Computed values

Sc4CoPd2Ag (R-3m) by DFT (r2SCAN) => elastic constant C11 164 GPa, elastic constant C12 80.0 GPa, elastic constant C13 74.4 GPa, elastic constant C33 161 GPa, elastic constant C44 42.4 GPa, elastic constant C14 -4.0 GPa
gold(I) iodide (AuI) (P4₂/ncm, #138) by r²SCAN+rVV10 => net spin moment 0.00 μB/atom
orthorhombic erbium manganite by DFT (r2SCAN) => bulk elastic modulus 181 GPa
Al₅C₃N (P6₃/mmc, #194) by r²SCAN with spin–orbit coupling => 900 K thermoelectric power (TEP) without doping -728 μV K⁻¹
La₃Y₂Au₃ (Immm, #71) by DFT (r2SCAN) => La-5d N(EF) per eV per La atom 1.04, La-4f N(EF) per eV per La atom 0.12, Y-4d N(EF) per eV per Y atom 1.00, Au-5d N(EF) per eV per Au atom 0.089
Ta₂Te₃(201̄)/yttrium nitride (100) by r²SCAN+rVV10 (remark: this method failed a lab check: work of separation) => work of separation W_sep 0.55 J/m2
Y₂Co₃NiP₄ (P4̄m2, #115) by DFT (r2SCAN) => shear elastic modulus 89.9 GPa, Young's modulus E 228 GPa, Poisson's ratio σ 0.27, ρ_calc 6.44 g/cm³, B 162 GPa, AU 0.13
MgAlCrO4 (Imma) by r²SCAN+U => Néel temperature 17 K, magnetic ordering temperature in the mean-field approximation 69 K, paramagnetic Curie–Weiss temperature -78 K
CsErZnSe₃ (Cmcm, #63) by r²SCAN+rVV10 => number of 5p electrons per cesium atom in filled states 6.0, cesium 5p band centre (filled states only, valence band top at zero) -7.98 eV, number of 5d electrons per erbium atom in filled states 1.9, number of 3d electrons per zinc atom in filled states 10, zinc 3d band centre (filled states only, valence band top at zero) -6.45 eV, number of 4p electrons per selenium atom in filled states 4.9
GaAl₃P₃As (R3m, #160), fixed GaAl₃P₃Sb cell by DFT (r2SCAN) => direction-averaged hole mass mh (harmonic mean) 0.286 m0, arithmetic mean of the Voigt and Reuss shear moduli 48.76 GPa, E_Hill 116.8 GPa, elastic stiffness coefficient c11 136.2 GPa, elastic stiffness coefficient c12 32.08 GPa
Rh6ZnAs4 (P-6m2) by DFT (r2SCAN) => ε2 at 3 eV excluding the intraband (Drude) term 16, ε2 at 5 eV excluding the intraband (Drude) term 9.9
interface of AlₓGa₁₋ₓSb (x = 0.6875) with AlAs₁₋ₓSbₓ (x = 0.875) (substrate: InAs(001)) by HSE06 with spin–orbit coupling => conduction band offset of AlAs₀.₁₂₅Sb₀.₈₇₅ with respect to Al₀.₆₈₇₅Ga₀.₃₁₂₅Sb -0.026 eV, valence band offset of Al₀.₆₈₇₅Ga₀.₃₁₂₅Sb with respect to AlAs₀.₁₂₅Sb₀.₈₇₅ 0.224 eV, calculated energy gap of Al₀.₆₈₇₅Ga₀.₃₁₂₅Sb 1.298 eV, calculated energy gap of AlAs₀.₁₂₅Sb₀.₈₇₅ 1.497 eV
ZnAlON (Pmc21), C on O's site by r²SCAN with HSE06 band edges => no. of unpaired electrons for defect charge +1 3, no. of unpaired electrons for defect charge 0 2, no. of unpaired electrons for defect charge -1 1, no. of unpaired electrons for defect charge -2 0.00
Ti2Co7 (Fmmm) by DFT (PBEsol) => mean atomic volume 11.4 Å^3/atom
PdPt₅Sn₂ (Pbam, #55) by DFT (r2SCAN) => number of 4d electrons per palladium atom in filled states 9.3, centroid of the occupied Pd 4d PDOS (EF = 0) -3.15 eV, number of 5d electrons per platinum atom in filled states 9.1, centroid of the occupied Pt 5d PDOS (EF = 0) -3.41 eV, number of 5s electrons per tin atom in filled states 1.4, centroid of the occupied Sn 5s PDOS (EF = 0) -8.15 eV
half-Heusler ZrNiGe (F-43m), electrons by r²SCAN with spin–orbit coupling (remark: The undoped crystal's own electrons and holes change the coefficient by 10 μV/K or more up to 10¹⁸ per cm³ at 600 K and up to 10¹⁹ at 900 K, and the second set's often at heavier doping and lower temperature too. Those values hang on the gap, and on giving electrons and holes the same relaxation time. HSE06 gives these bands a gap of 0.82 eV) => Seebeck coefficient α for a doping density of 1e+18/cm³ at 900 K -206 μV K⁻¹, Seebeck coefficient α for a doping density of 1e+19/cm³ at 900 K -463 μV K⁻¹, Seebeck coefficient α for a doping density of 1e+20/cm³ at 900 K -327 μV K⁻¹, Seebeck coefficient α for a doping density of 1e+21/cm³ at 900 K -145 μV K⁻¹
Rh3GaAl2 (P4/mmm) by DFT (r2SCAN) => number of 4d electrons per rhodium atom in filled states 8.5, centroid of the occupied Rh 4d PDOS (EF = 0) -3.55 eV, number of 4s electrons per gallium atom in filled states 1.0, centroid of the occupied Ga 4s PDOS (EF = 0) -8.53 eV, number of 4p electrons per gallium atom in filled states 2.1, centroid of the occupied Ga 4p PDOS (EF = 0) -5.06 eV
Zr₂RuSi₂ (Immm, #71) by PET-OMat-S (machine-learned potential) => frequency of the lowest Γ-point optical mode (negative values denote imaginary frequencies) 151.6 1/cm
PtNiCu₂Al₆ (P3m1, #156), (0001) plane strained biaxially by +0.5% by PET-OMat-S (machine-learned potential) => strain energy per atom 0.581 meV atom⁻¹, avg. in-plane stress (+ = tension) 1.228 GPa
BeZnGe₂As₄ (211) (I4̄, #82) by DFT (r2SCAN) => E_surf 0.90 J/m2
TiMoS3Se (P3m1) by rVV10 => electronic density of states near the Fermi level (within about 0.2 eV) 0.425 states/eV per atom, arithmetic mean of the Voigt and Reuss shear moduli 24.69 GPa, E_Hill 63.72 GPa, elastic stiffness coefficient c11 162.6 GPa, elastic stiffness coefficient c12 52.54 GPa, elastic stiffness coefficient c13 13.72 GPa
stannite Cu₂CdSnTe₄, uniaxial [001] strain of +0.8% by DFT (LDA) => strain energy per atom 0.201 meV atom⁻¹, tension-positive uniaxial stress 0.319 GPa
Cs₂MnAuSe₄ (Amm2, #38) by r²SCAN+rVV10 => hole effective mass along the b axis 2.8 m0, hole eff. mass (a direction) 4.3 m0, hole effective mass along [001] 17 m0
Ti₃WIr₂ (Cmmm, #65) by DFT (r2SCAN) => real part of the dielectric function at 633 nm 3.8, imaginary part of the dielectric function at 633 nm 42